DFT results

orthorhombic Cd2ZnTe2Se [Cmc2_1] was studied in Boltzmann equation in r2SCAN+rVV10, where its coherence fraction κC/(κP + κC) at 300 K in vdW-corrected r2SCAN equals 2.98 %, its highest-to-lowest directional ratio of lattice thermal conductivity κl at 300 K obtained by solving the BTE with r2SCAN force constants equals 1.14, its lowest principal lattice thermal conductivity at 300 K from the phonon Boltzmann equation with r2SCAN force constants equals 3.29 W m-1 K-1, its mean relative phonon linewidth at 300 K (dispersion-corrected r2SCAN) equals 2.1 % and its average lattice thermal conductivity at 300 K from the Boltzmann transport equation with r2SCAN equals 3.51 W m-1 K-1.